DFT results

According to r2SCAN, quasi-harmonic to first order, at constant pressure, with the electrons' part, if any, LaB$_{2}$C (R-3m, #166) has a heat capacity at constant pressure at 300 K (r2SCAN) of 68.4 J/(mol K).

According to r2SCAN, quasi-harmonic to first order, at constant pressure, with the electrons' part, if any, Mn3Co20B6 (Fm-3m) has a heat capacity at constant pressure at 300 K (r2SCAN) of 652 J/(mol K).

According to r2SCAN, quasi-harmonic to first order, at constant pressure, with the electrons' part, if any, zinc blende BeSe (F-43m, #216) has a heat capacity at constant pressure at 300 K (r2SCAN) of 40.0 J/(mol K).

At the r2SCAN, quasi-harmonic to first order, at constant pressure, with the electrons' part, if any level, WC-type HfS shows a heat capacity at constant pressure at 300 K (r2SCAN) of 45.0 J/(mol K).